DFT results

crystal, symmetry, theory, result
AuAl, P21/m, r²SCAN+SOC, unit cell volume 135.8 Å³; number of atoms in the cell 8
SrCu4P2, P42/mnm, r²SCAN, cell volume V 210.3 Å³; number of atoms in the cell 14; volume per atom 15.02 Å³
PdPt2Ni2, Imm2, PBEsol, unit-cell volume 132.8 Å³; number of atoms in the cell 10
P2OS2, Cmc21, rVV10, unit-cell volume 405.4 Å³; number of atoms in the cell 20